Simulation summary

CaTiPt₂Al (space group I-4m2) was studied in r2SCAN meta-GGA, where its average volume per atom equals 19.3 Å³ per atom.